DFT results

| Formula | Space group | Functional | Density [g/cm³] | Energy above competing phases [meV/atom] | Cohesive energy [eV/atom] |
|---|---|---|---|---|---|
| K2AsS3 | C2/m | r2SCAN | 2.24 | 24 | 3.17 |